| crystal | space group | functional | result |
|---|---|---|---|
| La2Pd4Ga3Sn | P-4m2, No. 115 | r2SCAN | energy above hull 9 meV/atom; cohesive energy 4.47 eV/atom; states at Fermi level 0.57 per eV per atom; unenhanced Sommerfeld coefficient 13.5 mJ/(mol K²); density 8.40 g/cm³; formation energy with spin-orbit coupling -0.861 eV/atom |
| Hf3Ru3GeSi2 | P-62m | r2SCAN | energy above hull 58 meV/atom; cohesive energy 6.57 eV/atom; states at Fermi level 0.38 per eV per atom; unenhanced Sommerfeld coefficient 8.01 mJ/(mol K²); density 11.3 g/cm³; formation energy with spin-orbit coupling -0.888 eV/atom |
| Ba4NdMn3O12 | R-3m, No. 166 | r2SCAN+U | energy above hull 39 meV/atom; states at Fermi level 0.59 per eV per atom; unenhanced Sommerfeld coefficient 28.0 mJ/(mol K²); density 6.06 g/cm³; net moment without 4f moments 8.31 μB per formula unit |
| Mn2RhZn | F-43m, No. 216 | r2SCAN | energy above hull 30 meV/atom; cohesive energy 3.66 eV/atom; states at Fermi level 0.45 per eV per atom; unenhanced Sommerfeld coefficient 4.28 mJ/(mol K²); density 8.32 g/cm³ |
| Zr2Zn3Al | P6_3/mmc, No. 194 | r2SCAN | energy above hull 2 meV/atom; cohesive energy 3.67 eV/atom; states at Fermi level 0.34 per eV per atom; unenhanced Sommerfeld coefficient 4.80 mJ/(mol K²); density 6.69 g/cm³ |
| Mg6VH16 | Fm-3m, No. 225 | r2SCAN | energy above hull 88 meV/atom; cohesive energy 2.43 eV/atom; states at Fermi level 0.05 per eV per atom; unenhanced Sommerfeld coefficient 2.8 mJ/(mol K²); density 1.73 g/cm³ |
| Fe3Ni12Pd | P4/mmm, No. 123 | r2SCAN | energy above hull 18 meV/atom; cohesive energy 4.71 eV/atom; states at Fermi level 0.66 per eV per atom; unenhanced Sommerfeld coefficient 24.8 mJ/(mol K²); density 9.17 g/cm³ |
| Ag5Au4Ge | P4/mmm | r2SCAN | energy above hull 64 meV/atom; cohesive energy 3.19 eV/atom; states at Fermi level 0.26 per eV per atom; unenhanced Sommerfeld coefficient 6.2 mJ/(mol K²); density 13.31 g/cm³; formation energy with spin-orbit coupling -0.001 eV/atom |
| Np2Tc3Ge4 | P2_1/c, No. 14 | r2SCAN | energy above hull 0.0 meV/atom; cohesive energy 5.27 eV/atom; states at Fermi level 0.57 per eV per atom; unenhanced Sommerfeld coefficient 12.06 mJ/(mol K²); density 10.91 g/cm³; formation energy with spin-orbit coupling -0.475 eV/atom |
| SrCuIrO5 | C2/c | r2SCAN | energy above hull 62 meV/atom; cohesive energy 4.76 eV/atom; states at Fermi level 0.17 per eV per atom; unenhanced Sommerfeld coefficient 3.20 mJ/(mol K²); density 6.94 g/cm³; formation energy with spin-orbit coupling -1.391 eV/atom |
| V3Ir3Pt2 | Immm, No. 71 | r2SCAN | energy above hull 95 meV/atom; cohesive energy 6.36 eV/atom; states at Fermi level 0.66 per eV per atom; unenhanced Sommerfeld coefficient 12.40 mJ/(mol K²); density 16.64 g/cm³; formation energy with spin-orbit coupling -0.515 eV/atom |
| Y2VZnN | P4/mmm, No. 123 | r2SCAN | energy above hull 60 meV/atom; cohesive energy 4.71 eV/atom; states at Fermi level 0.29 per eV per atom; unenhanced Sommerfeld coefficient 3.40 mJ/(mol K²); density 5.48 g/cm³ |
| TiVW14 | Cmmm, No. 65 | r2SCAN | energy above hull 14 meV/atom; cohesive energy 7.60 eV/atom; states at Fermi level 0.35 per eV per atom; unenhanced Sommerfeld coefficient 13.4 mJ/(mol K²); density 17.67 g/cm³; formation energy with spin-orbit coupling -0.041 eV/atom |
| Sc4Pt3Sn | R-3m, No. 166 | r2SCAN | energy above hull 68 meV/atom; cohesive energy 5.67 eV/atom; states at Fermi level 0.58 per eV per atom; unenhanced Sommerfeld coefficient 10.88 mJ/(mol K²); density 9.75 g/cm³; formation energy with spin-orbit coupling -1.091 eV/atom |
| La3ScGe2 | Immm, No. 71 | r2SCAN | energy above hull 79 meV/atom; cohesive energy 4.65 eV/atom; states at Fermi level 0.73 per eV per atom; unenhanced Sommerfeld coefficient 10.32 mJ/(mol K²); density 5.91 g/cm³ |
| Mg4MnB10 | P6/mmm, No. 191 | r2SCAN | energy above hull 26 meV/atom; cohesive energy 5.01 eV/atom; states at Fermi level 0.25 per eV per atom; unenhanced Sommerfeld coefficient 8.7 mJ/(mol K²); density 3.12 g/cm³ |